We ran r²SCAN on ZrMgO3 (No. 161) and found that its m*_DOS (electrons) is 9.4 m_0, its electron effective density of states (Nc) at 300 K is 7.3e+20 cm^-3, its energy separation between the two lowest conduction bands is 0.00 eV, its hole effective mass is 5.3 m_0, its hole density-of-states effective mass is 21 m_0 and its effective density of states at the valence band edge at 300 K is 2.4e+21 cm^-3.
When a vacancy (Va_Si) in open-framework Si (Si24) (Wyckoff position 8f (0, 0.03, 0.09), at the chemical potential limit most favorable to the defect) is calculated with r²SCAN with HSE06 band edges (remark: In silicon so small a cell misses the pairing of the vacancy's bonds, so +1 comes out stable, which it isn't, and in r2SCAN the levels were 0.4 eV off), the defect formation energy at mid-gap is 3.70 eV.
When GaNi5Fe2 (No. 69) is calculated with r²SCAN, the average volume per atom is 11.2 A^3/atom.
When PtMo3S7Te (No. 6) (-2.4% axial strain in the [100] direction) is calculated with r²SCAN+D3(BJ), the unit-cell edge length a is 5.514 Å, the b-axis lattice constant is 3.338 Å, the lattice constant c is 12.79 Å, the density is 5.920 g/cc, the average nearest-neighbor distance is 2.391 Å and the minimum first-shell coordination distance d_min of Te is 2.699 Å.
When M'-type TaEuO4 is calculated with r²SCAN, the EFG tensor eigenvalue Vzz for Ta is -26.9 ×10²¹ V/m², the ηQ(Ta) is 0.29, the magnitude of the Ta quadrupole coupling constant is 2059 MHz and the highest nuclear quadrupole resonance frequency of tantalum is 437 MHz.
When Cr2Ca3O7 (No. 36) is calculated with r²SCAN+U, the rms displacement of Ca along the a axis at 298 K is 0.073 Å, the u_rms(Ca) along b at 298 K is 0.090 Å, the 298 K rms displacement ⟨u_c²⟩^(1/2) of calcium atoms is 0.092 Å, the rms displacement of Cr along the a axis at 298 K is 0.067 Å, the u_rms(Cr) along b at 298 K is 0.055 Å and the 298 K rms displacement ⟨u_c²⟩^(1/2) of chromium atoms is 0.055 Å.
When Be2SiCN4 (No. 24) is calculated with r²SCAN, the static k value is 8.2.
We ran MACE-MPA-0 (machine-learned potential) on W2Ti2CN (No. 44) (remark: doubtful: it relaxed to a cell whose proportions differ from the given one's by over 8%; without LO-TO splitting) and found that its highest phonon wavenumber at q = 0 (without LO–TO splitting) is 611 cm^-1.
We ran HSE06 + SOC on the interface of AlxGa1−xAs (x = 0.125) with AlAs1−xSbx (x = 0.4375) on AlAs0.875Sb0.125(001) and found that its ΔEc (AlAs0.5625Sb0.4375 relative to Al0.125Ga0.875As) is 0.165 eV, its ΔEv (Al0.125Ga0.875As relative to AlAs0.5625Sb0.4375) is -0.0816 eV, its computed band gap of Al0.125Ga0.875As is 1.25 eV and its computed band gap of AlAs0.5625Sb0.4375 is 1.34 eV.
We ran r²SCAN+rVV10 on Ca3SbP (No. 14) and found that its occupation n_5s per Sb atom is 1.8, its VBM-referenced center of mass of the occupied Sb 5s partial DOS is -8.42 eV, its occupation n_5p per Sb atom is 4.9, its VBM-referenced center of mass of the occupied Sb 5p partial DOS is -1.55 eV, its occupation n_3p per P atom is 5.0 and its VBM-referenced center of mass of the occupied P 3p partial DOS is -1.45 eV.
We ran r²SCAN on AuFe4Zr5 (No. 123) and found that its average volume per atom is 17.4 A^3/atom.
When Co3FeLaB (No. 191) is calculated with r²SCAN, the saturation magnetisation μ_0M_s is 0.74 T and the spin polarization at EF is -58 %.